Computed values

When ZrCo6Ge4Si2 [No. 187] (+3% (0001) biaxial strain, out-of-plane dimension fixed) is calculated with SCAN, the N(E) within ~0.4 eV of EF is 0.548 states/eV per atom. We ran HSE06 on the AuSbS2(001) surface [No. 2] (d_slab = 11.9 Å) (remark: doubtful: it includes the strain energy of another functional's geometry) and found that its surface energy per unit area is 0.1 J m⁻². We ran r2SCAN+rVV10 on C12H20N14Ni [No. 2] and found that its single-crystal elastic constant C11 is 53.3 GPa, its single-crystal elastic constant C12 is 7.0 GPa, its single-crystal elastic constant C13 is 18.3 GPa, its single-crystal elastic constant C22 is 31.6 GPa, its single-crystal elastic constant C23 is 15.3 GPa and its single-crystal elastic constant C33 is 27.4 GPa. We ran r2SCAN on AuScGeS3 [No. 63] and found that its calculated derivative of the smallest direct gap with respect to ln V is 2.82 eV and its B is 52.6 GPa. When CdB12H12 [Cc] is calculated with r2SCAN+rVV10, the energy above hull (E_hull) is 0.0 meV/atom, the cohesive energy Ec is 4.37 eV per atom and the D_calc is 1.91 g/cm^3. When Ni7RuO16 [No. 164] is calculated with r2SCAN+U+rVV10, the shear modulus is 50 GPa and the elastic modulus is 125 GPa. We ran r2SCAN, with independent particles on ZrTaN [No. 129] and found that its k (film, λ = 193 nm) is 2.13, its 193 nm refractive index (RI) of the film is 2.28 and its thickness giving an optical density (OD) of 3 at a wavelength of 193 nm is 49 nm. We ran r2SCAN+rVV10 on ZnPtCl6 [No. 5] and found that its energy above hull (E_hull) is 0.0 meV/atom, its cohesive energy Ec is 2.95 eV per atom, its D_calc is 4.29 g/cm^3 and its ΔHf (incl. SOC) is -0.998 eV per atom. When Ni8Ge2B3 [No. 59] is calculated with PBEsol, the electron-phonon coupling strength is 0.16, the partial λ of the lowest three phonon branches relative to λ_tot is 13 %, the superconducting Tc is 0.00 K, the superconducting critical temperature Tc (anisotropic calculation) is 0.00 K, the phonon-enhanced Sommerfeld coefficient is 8.5 mJ/(K² mol of formula units) and the N(EF) for both spins is 0.24 per eV per atom. When ErRe2 [P63/mmc] is calculated with r2SCAN, the interband part of Im ε(ω) at a photon energy of 3 eV is 17 and the interband part of Im ε(ω) at a photon energy of 5 eV is 10. When a rhombohedral SrSn2As2(0001)/hafnium oxide (100) (Pca21) junction is calculated with r2SCAN+rVV10, the shortest nearest-neighbor distance across the interface is 2.97 Å and the interfacial dipole is -0.63 eV. We ran r2SCAN on Fe3Ni13 [P-6m2] and found that its bulk modulus is 211 GPa. When SiGeSe4O12 [No. 2] is calculated with r2SCAN, the orientationally averaged electronic relative permittivity εr,∞ is 3.291 and the n∞ (orientational average) is 1.814. When CaMg4Si2 [No. 136] is calculated with r2SCAN, the reflectance dip wavelength is 410 nm and the dip reflectivity R_dip is 55 %. When BaSr2CaTe4 [No. 10] is calculated with r2SCAN+rVV10 and r2SCAN, the Fröhlich polaron coupling constant for holes is 1.70, the stabilisation energy of the hole polaron is 36 meV, the polaron effective mass mp* (holes) is 0.72 m_0 and the average longitudinal optical (LO) phonon energy is 21 meV. When Nb4Ge3 [I4/mmm] is calculated with rMS-RPBEl (remark: doubtful: it includes the strain energy of another functional's geometry), the E_form is -0.4 eV per atom. When Mg2NbN3 [No. 36] is calculated with r2SCAN (remark: without LO-TO splitting), the highest optical phonon frequency at Γ is 833 cm^-1. We ran r2SCAN on Sr2Cu(AsO4)2 [No. 12] and found that its u_rms(As) along a at 298 K is 0.079 Å, its √⟨u_b²⟩ of As at 298 K is 0.087 Å, its rms displacement of As along c at 298 K is 0.091 Å, its u_rms(O) along a at 298 K is 0.101 Å, its √⟨u_b²⟩ of O at 298 K is 0.126 Å and its rms displacement of O along c at 298 K is 0.125 Å. When NaYCdF6 [No. 143] is calculated with r2SCAN shifted to the HSE06 gap, the static refractive index n(0) is 1.54, the electronic contribution to the dielectric constant is 2.37, the n(589 nm) is 1.55, the Δn(λ → ∞) is 0.012, the refractive-index anisotropy at 589 nm is 0.012 and the Abbe number Vd is 89. When Rb2Hg3Te2 [No. 12] is calculated with r2SCAN+rVV10, the energy above hull (E_hull) is 50 meV/atom, the cohesive energy Ec is 1.87 eV per atom, the D_calc is 7.30 g/cm^3 and the ΔHf (incl. SOC) is -0.592 eV per atom. We ran r2SCAN + spin-orbit coupling on Co3Ir [No. 44] and found that its spin magnetization is 1.49 T. We ran mTASK on Ge2Sn3 [No. 74] and found that its calculated VBM–CBM gap is 0.0 eV. We ran r2SCAN+rVV10 on ML tin monoxide on a titanium ditelluride electrode and found that its work per unit area to rigidly separate the interface is 0.228 J m⁻², its equilibrium interlayer distance deq is 3.74 Å, its contact work function is 5.02 eV and its vacuum-level shift ΔE_vac upon sheet adsorption is -0.241 eV. When CoNiPd [No. 107] is calculated with r2SCAN, the principal EFG component Vzz at the Co site is -2.72 ×10²¹ V/m², the ηQ(Co) is 0.00, the abs(CQ) for Co is 27.6 MHz, the highest pure quadrupole resonance frequency of cobalt is 5.92 MHz, the principal EFG component Vzz at the Ni site is -2.04 ×10²¹ V/m² and the ηQ(Ni) is 0.00. When AgMgZnF6 [No. 15] is calculated with r2SCAN, the energy above hull (E_hull) is 47 meV/atom, the cohesive energy Ec is 3.80 eV per atom and the D_calc is 4.61 g/cm^3. When NaBeAsO4 [No. 82] is calculated with r2SCAN shifted to the HSE06 gap, the E_onset (direct absorption, α = 1/μm) is 6.83 eV, the calculated absorption onset energy minus bandgap is 0.35 eV, the E_onset (direct absorption, α = 10/μm) is 7.31 eV, the direct-transition absorption coefficient α(589 nm) is 0.00 per μm and the ideal PCE at 0.5 μm absorber thickness (direct transitions only) is 0.0 %. When PtCu2Au3 [No. 12] is calculated with r2SCAN, the interband part of Im ε(ω) at a photon energy of 0.5 eV is 100, the interband part of Im ε(ω) at a photon energy of 0.75 eV is 43, the interband part of Im ε(ω) at a photon energy of 1 eV is 22, the interband part of Im ε(ω) at a photon energy of 1.25 eV is 22, the interband part of Im ε(ω) at a photon energy of 1.5 eV is 20 and the interband part of Im ε(ω) at a photon energy of 2 eV is 14. We ran HSE06 on Ce4FeO10 [No. 13] and found that its calculated min. direct gap is 2.21 eV. When H vacancy in Pr2(HPO3)3·H2O [P21/c] (site 4e at 0.14 0.75 0.33) is calculated with r2SCAN with HSE06 band edges, the luminescence band width at 300 K for capture of a hole by the defect with charge -1 is 0.87 eV. When Ca2NbIr3 [No. 194] is calculated with r2SCAN, the unscreened Drude plasma energy is 3.98 eV, the smallest eigenvalue of the unscreened plasma frequency tensor is 3.65 eV, the ħω of the lowest plasmon is 12.51 eV, the solar absorptance at zero transmittance is 42 %, the fraction of daylight transmitted by a 10-nm-thick film is 22 % and the width of the energy range where the principal components of Re ε differ in sign is 0.00 eV. We ran PBEsol on Heusler VCo2Ga and found that its N(E) within ~0.4 eV of EF is 0.713 states/eV per atom, its spin polarisation in the vicinity of the Fermi level is 43.63 % and its largest on-site spin moment is 0.915 μB. When the titanium–scandium complex (Ti_Al–Sc_Al) in AlN is calculated with PBE0, the (+1/0) thermodynamic transition level above the valence band edge is 3.91 eV and the (0/-1) thermodynamic transition level above the valence band edge is 5.17 eV.